Computed values

r²SCAN+U run on LuCuO3 (Pbcm, #57) finished: E_f = -2.28 eV atom⁻¹
r²SCAN+rVV10 run on Hf4CN3 (R-3m, #166) finished: E_f = -1.80 eV atom⁻¹
r²SCAN run on CsLaRu4As4 (P4/mmm, #123) finished: E_f = -0.69 eV atom⁻¹
BEEF-vdW run on Sn2GeSi (P3m1) finished: E_f = 0.15 eV atom⁻¹
r²SCAN+rVV10 run on Na2SrI4 (Imma, #74) finished: E_f = -1.63 eV atom⁻¹
r²SCAN run on Sr4BiMoH4 (Cmmm, #65) finished: E_f = -0.32 eV atom⁻¹
PET-OMAD-S (machine-learned potential) run on SrAg2GaSn (Imm2, #44) finished: E_f = -0.36 eV atom⁻¹
r²SCAN run on ordered Rb0.8Cs0.2H (R-3m, #166) finished: E_f = -0.26 eV atom⁻¹